Q: What does DFT-PBEsol give for cubic LaKCs2I6 (Fm-3m, no. 225)?
A: The average high-frequency dielectric constant is 3.262, the polarization-averaged long-wavelength refractive index is 1.806 and the optical anisotropy Δn (n_e − n_o) is 0.000.

Q: What does DFT (LDA) give for orthorhombic potassium niobate (+1.12% [001]/[100] shear strain)?
A: The average high-frequency dielectric constant is 5.344 and the polarization-averaged long-wavelength refractive index is 2.312.
When unstrained KNbO3 (Amm2) is measured, the electronic permittivity is 4.69 and the refractive index is 2.3.

Task: estimate the DFT-PBEsol result for rhombohedral indium oxide (remark: doubtful).
Answer: average high-frequency dielectric constant 5.104 and polarization-averaged long-wavelength refractive index 2.259
Experimentally, In2O3 (Ia-3) has an electronic permittivity of 4.5 and a refractive index of 1.95 (at 1250 nm).

Q: What does DFT-PBEsol give for rhombohedral Ga2In2ScN5 (R3m, no. 160) (remark: doubtful)?
A: The average high-frequency dielectric constant is 7.591 and the polarization-averaged long-wavelength refractive index is 2.755.

Q: What does DFT-PBEsol give for Ac2SeSBr2 (P-4m2)?
A: The average high-frequency dielectric constant is 5.215, the polarization-averaged long-wavelength refractive index is 2.284 and the optical anisotropy Δn (n_e − n_o) is -0.113.

Q: What does DFT-PBEsol give for trigonal Al3Ga2InN6 (P3m1, no. 156) (remark: doubtful)?
A: The average high-frequency dielectric constant is 5.592 and the polarization-averaged long-wavelength refractive index is 2.365.

Task: estimate the DFT-r2SCAN result for monoclinic TlRbTeSe4 (Cm, no. 8) (lattice fixed to that of KTlTeSe4) (remark: doubtful).
Answer: average high-frequency dielectric constant 9.638 and polarization-averaged long-wavelength refractive index 3.104

Task: estimate the DFT-r2SCAN result for monoclinic Tl2YScTe3S (Pm, no. 6) (remark: doubtful).
Answer: average high-frequency dielectric constant 9.206 and polarization-averaged long-wavelength refractive index 3.034